Task: estimate the r2SCAN+rVV10 shifted to the HSE06 gap result for C22H4F10N4O2 [P-1].
Answer: refractive index at 589 nm (at 35° from a) 1.47, refractive index at 589 nm (at 28° from b) 2.02 and refractive index at 589 nm (at 29° from c) 2.47

Task: estimate the DFT (r2SCAN) result for a neutral Ca vacancy in CaGd4O7 [P-1] (site 2i at 0.11 0.33 0.06, Ca-rich).
Answer: unrelaxed formation energy 10.64 eV and change of net moment 0.0 μB

Q: What does SevenNet-0 (machine-learned potential) give for monoclinic Sr$_{2}$ZrTiO$_{6}$ (strontium zirconium titanium oxide) [Pm, monoclinic]?
A: The volume is 18.0 Å³ per atom.

Q: What does DFT (r2SCAN) give for hexagonal ScV$_{6}$Sn$_{6}$ intermetallic [P6/mmm, hexagonal]?
A: The formation energy is -0.24 eV per atom.

Task: estimate the r2SCAN+D3(BJ)-ATM result for cubic K$_{2}$TeI$_{6}$ [Fm$\bar{3}$m, cubic].
Answer: lowest optical phonon at the zone centre (negative if imaginary) -31.38 cm⁻¹, mean electronic relative permittivity 5.205, long-wavelength refractive index (mean over directions) 2.281 and birefringence (extraordinary less ordinary index) 0.000

Q: What does r2SCAN with HSE06 band edges give for interstitial H in YPS4 [I41/acd] (in the growth that favours it most)?
A: The formation energy with Fermi level at valence band top (charge +1) is -0.35 eV, the formation energy with Fermi level at valence band top (charge 0) is 2.05 eV and the formation energy with Fermi level at valence band top (charge -1) is 4.02 eV.

Q: What does DFT (r2SCAN) give for orthorhombic YbAsS [Pnma, orthorhombic]?
A: The mean Bader charge (Yb) is 1.72 e, the mean Bader charge (As) is -0.35 e and the mean Bader charge (S) is -1.37 e.

Task: estimate the r2SCAN+rVV10 with HSE06 band edges result for the S$_{\mathrm{i}}$ defect in orthorhombic HgCdS$_{2}$ (mercury cadmium sulfide) [Pna2$_{1}$, orthorhombic].
Answer: zero phonon line (electron capture at charge +1) 0.76 eV, relaxation energy (electron capture at charge +1) 0.39 eV, mean phonon energy (electron capture at charge +1) 35 meV, lower bound on the Huang Rhys factor (electron capture at charge +1) 11.0, classical barrier to nonradiative capture (electron capture at charge +1) 0.09 eV and emission peak if radiative (electron capture at charge +1) 0.37 eV

Task: estimate the r2SCAN+D3(BJ) result for monoclinic HfZrSe$_{2}$Te$_{2}$ [P2/m, monoclinic] (remark: without LO-TO splitting).
Answer: highest zone-center phonon frequency 222 cm⁻¹

Q: What does rev-vdW-DF2 give for trigonal Sn$_{3}$SeTe$_{5}$ [P3m1, trigonal]?
A: The density is 6.567 g/cm³, the mean distance to the nearest neighbour is 3.018 Å, the lattice constant a is 4.297 Å, the lattice constant c is 16.97 Å and the mean distance from the Sn site to its 6 nearest neighbours is 3.029 Å.

Q: What does hybrid DFT (HSE06) give for the (100) surface of Ni4Nb2O9 [Pbcn] (ending in Ni2O2 over O, from the bulk band edges)?
A: The surface electron affinity is 2.72 eV.

Q: What does DFT (r2SCAN) give for the 193Ir Mössbauer spectrum of Sc6Ir5Ag [Immm]?
A: The mean isomer shift against Ir metal is 1.36 mm/s.

Task: estimate the DFT (r2SCAN) result for tetragonal V$_{5}$CrFe$_{4}$ intermetallic [P4/mmm, tetragonal].
Answer: volume 12.8 Å³ per atom

Q: What does DFT (r2SCAN) give for tetragonal La$_{2}$Zn$_{7}$Ga intermetallic [P$\bar{4}$m2, tetragonal]?
A: The elastic constant (C11) is 135 GPa, the elastic constant (C12) is 30.7 GPa, the elastic constant (C13) is 64.2 GPa, the elastic constant (C33) is 101 GPa, the elastic constant (C44) is 50.3 GPa and the elastic constant (C66) is 31.9 GPa.

Task: estimate the r2SCAN+rVV10 result for orthorhombic GaCrSe$_{3}$ (gallium chromium selenide) [Cmc2$_{1}$, orthorhombic] (at 600 K).
Answer: median free path (heat carriers) 42 nm, median speed (heat carriers) 2.2 km/s and median lifetime (heat carriers) 17 ps

Q: What does DFT (r2SCAN) give for tetragonal W$_{4}$Mo$_{5}$Cr intermetallic [P4/mmm, tetragonal]?
A: The bulk modulus is 290 GPa.